AsCoHf (space group Pnma) by r²SCAN → conventional cell volume (Z = 4) 175.7 Å³
ordered CuIn0.5Al0.5Se1.5S0.5 (space group P1) by HISS → volume of the conventional unit cell (8 atoms) 177.9 Å³
Sb2Te3 (space group R-3m) by PET-OMat-S+D3(BJ) (machine-learned potential) → unit cell volume (hexagonal axes, 15 atoms) 479.0 Å³, volume per atom 31.93 Å³
L10 iron platinum (space group P4/mmm) by r2SCAN+D3 → unit cell volume 27.44 Å³, number of atoms in the cell 2
C6H4F4Br2As2 (space group P-1) by r2SCAN+D3(BJ) → cell volume V (Z = 1) 289.2 Å³
Au4SbSn (space group P4mm) by vdW-DF → conventional cell volume 137.5 Å³, number of atoms in the cell 6, volume per atom 22.92 Å³
AlB7P8 (space group P-6m2) by MACE-MPA-0+D3(BJ) (machine-learned potential) (remark: doubtful: it relaxed to a cell whose proportions differ from the given one's by over 8%) → unit cell volume (Z = 1) 268.8 Å³
Ag3Co3S5Se (space group Cm) by MACE-MPA-0+D3(BJ) (machine-learned potential) → unit cell volume 400.0 Å³, number of formula units Z 2
Co2Cu2MnPt (space group P4/mmm) by r²SCAN → unit-cell volume 75.66 Å³, number of atoms in the cell 6
Cs4BiAsO5 (space group Cm) by r²SCAN → unit cell volume (22 atoms) 588.2 Å³
As2Ga3P (space group I-4m2) by GFN1-xTB (tight binding) → cell volume (Z = 2) 281.7 Å³, volume per atom 23.47 Å³
Sr2CaPbO (space group P4/mmm) by GGA-PBEsol → volume of the conventional unit cell 127.0 Å³, number of atoms in the cell 5, volume per atom 25.40 Å³
NiAuIn4 (space group P4/mmm) by LDA → cell volume V 122.8 Å³, number of formula units Z 1
osmium digermanide (OsGe2) (space group C2/m) by BEEF-vdW → cell volume (Z = 4) 194.6 Å³, volume per atom 16.22 Å³
Hf3Te2Se4 (space group Pm) by r2SCAN+D3(BJ) → unit-cell volume (18 atoms) 492.9 Å³
NiRu2 (space group C2/c) by PET-OMat-S (machine-learned potential) → unit-cell volume (Z = 4) 153.8 Å³
Al2Ca2FeO6 (space group P1) by PBE+U → cell volume V 284.7 Å³, number of formula units Z 2
pyrite-type rhodium diselenide by GGA-PBE → cell volume 225.0 Å³, number of formula units Z 4
Mo3ReS8 (space group Pmm2) by PBE+D3(BJ) → volume of the unit cell 205.8 Å³, number of formula units Z 1
Cs2Se4TaTl (space group I-42m) by r²SCAN → unit-cell volume 604.8 Å³, number of atoms in the cell 16, volume per atom 37.80 Å³
Ba3Cu2Sb4 (space group C2/m) by r2SCAN+rVV10 → volume of the unit cell 565.7 Å³, number of formula units Z 2
Al2AsP (space group P-4m2) by LDA → unit cell volume 169.6 Å³, number of formula units Z 2
CoFeGa2Hf2Ir2 (space group P-4m2) by r²SCAN (remark: doubtful) → cell volume (8 atoms) 118.0 Å³, volume per atom 14.75 Å³
F6FeKPd (space group F-43m) by r2SCAN+U → volume of the conventional unit cell (Z = 4) 544.7 Å³
CoPTi (space group Pnma) by PET-OMAD-S (machine-learned potential) → unit cell volume (Z = 4) 141.9 Å³
Ge3Si6C5 (space group R3m) by rev-vdW-DF2 → cell volume (hexagonal axes, Z = 3) 549.4 Å³
Au2CaGa (space group Cmcm) by r²SCAN → unit cell volume 319.7 Å³, number of atoms in the cell 16
HgI4Mg2 (space group R-3m) by r2SCAN+rVV10 → cell volume V (hexagonal axes, Z = 3) 732.3 Å³
cesium lead fluoride (CsPbF3) (space group P4mm) by r2SCAN+rVV10 → unit cell volume 109.3 Å³, number of atoms in the cell 5
Pd2Ti (space group I4/mmm) by GGA-PBEsol (remark: doubtful: it relaxed to a cell whose proportions differ from the given one's by over 8%) → volume of the conventional unit cell (6 atoms) 89.61 Å³
TaWMoN3 (space group R3) by SevenNet-0 (machine-learned potential) → conventional cell volume (hexagonal axes) 192.2 Å³, number of formula units Z 3
CuNSr2Zn (space group P4/mmm) by vdW-DF3-opt2 → cell volume 106.7 Å³, number of formula units Z 1